Q: What does r2SCAN meta-GGA give for orthorhombic Na1 Pd4 Si4 Sr1 (Cmmm)?
A: The magnetic moment is 0.0 μB per atom.

Q: What does r2SCAN+rVV10 give for cubic Cl12 Cs4 K1 Pu3 (Im3̄m)?
A: The magnetic moment is 0.8 μB per atom.

Task: estimate the r2SCAN meta-GGA result for Sc3Mg7N2 (P63/mmc).
Answer: magnetic moment 0.0 μB per atom

Task: estimate the r2SCAN meta-GGA result for hexagonal Eu1 N7 Si4 Yb1 (P6₃mc).
Answer: magnetic moment 0.0 μB per atom

Q: What does r2SCAN+U give for tetragonal Cr2 Nb1 O6 (P4₂/mnm)?
A: The magnetic moment is 0.6 μB per atom.

Q: What does r2SCAN+U give for alpha-Co2P2O7 (P21/c)?
A: The magnetic moment is 0.0 μB per atom.

Task: estimate the r2SCAN meta-GGA result for Mn2PtAu4 (C2/m).
Answer: magnetic moment 1.3 μB per atom

Q: What does r2SCAN+U+rVV10 give for monoclinic Au1 Br8 Cu2 (C2/m)?
A: The magnetic moment is 0.1 μB per atom.

Q: What does r2SCAN+rVV10 give for BaFeC (P4/nmm)?
A: The magnetic moment is 0.0 μB per atom.

Q: What does DFT (PBEsol) give for tetragonal Fe4 Ni3 (I4/mmm) (under uniaxial strain of -3.6% in the [001] direction, other dimensions fixed)?
A: The magnetic moment is 1.6 μB per atom.

Task: estimate the r2SCAN meta-GGA result for tetragonal Co2 Mn1 Sn1 (P4/mmm).
Answer: magnetic moment 1.3 μB per atom
Experiment gives Co2 Mn1 Sn1 (L21) a saturation moment per atom of 1.27 μB (spontaneous magnetisation at 4.2 or 5 K).

Task: estimate the r2SCAN meta-GGA result for orthorhombic Cu1 Eu1 Gd1 S3 (Cmcm).
Answer: magnetic moment 0.0 μB per atom

Q: What does r2SCAN meta-GGA give for orthorhombic Eu4 Pd1 Pt3 (Pmm2)?
A: The magnetic moment is 3.4 μB per atom.

Q: What does DFT (PBEsol) give for orthorhombic Cs2 F4 Mn1 (Fmmm)?
A: The magnetic moment is 0.0 μB per atom.

Task: estimate the r2SCAN+U result for hexagonal ordered W₀.₅Mo₀.₅O₂ (P6̄m2).
Answer: magnetic moment 0.0 μB per atom

Task: estimate the DFT-LDA result for tetragonal Br5 Cs2 Mo1 O1 (I4mm).
Answer: magnetic moment 0.1 μB per atom